Computed values

formula	symmetry	case	functional	result
BaMoF₆	No. 2	(1 0 1̄) slab, terminated by F over F, F and BaMo	r2SCAN+U	moment within spheres of topmost atoms (Mo) 1.07 μB
kosmochlor (NaCrSi₂O₆)	-	(1 1 1̄) slab, terminated by NaO over SiO	r2SCAN+U	moment within spheres of topmost atoms (Cr) 2.39 μB
Ba5Ir2O10	C2221	(110) surface, ending in half a plane of Ba4O2 over O	r²SCAN	moment within spheres of topmost atoms (Ir) 0.65 μB
BaCu(PO₄)F	No. 19	(1 0 0) slab, terminated by O over O	r²SCAN	moment within spheres of topmost atoms (Cu) 0.67 μB
Mg₂TiO₂(BO₃)	No. 55	(1 0 0) slab, terminated by a half layer of Mg over 2 O, O, 2 O, B, Ti, Ti, B, 2 O, O, 2 O, 4 Mg and 2 O	r2SCAN+U	moment within spheres of topmost atoms (Ti) 0.68 μB
G-phase MnAl₁₂	-	(1 0 0) slab, terminated by 4 Al over MnAl₄	r²SCAN	moment within spheres of topmost atoms (Mn) 2.76 μB
Fe3Co4Ge2	P-3m1	(01-13) surface, ending in Fe3Co4Ge2 over Fe3Co4Ge2	r²SCAN	moment within spheres of topmost atoms (Fe) 3.06 μB
Mn₂Fe(CN)₆	No. 162	(101̄0) slab, terminated by 2 N over Mn	r²SCAN	moment within spheres of topmost atoms (Mn) 3.94 μB
Sr₄Mn₃O₁₀	No. 64	(0 0 1) slab, terminated by a half layer of O over SrMnO₂	r2SCAN+U	moment within spheres of topmost atoms (Mn) 2.35 μB
NiP4O11	P21/c	(010) surface, ending in O over O and O	r2SCAN+U	moment within spheres of topmost atoms (Ni) 1.71 μB
ZrCrP	No. 62	(2 1 0) slab, terminated by P over Zr	r²SCAN	moment within spheres of topmost atoms (Cr) 2.97 μB
B2 TaRu	-	(1 0 0) slab, terminated by a half layer of Ru over Ta	r²SCAN	moment within spheres of topmost atoms (Ru) 0.11 μB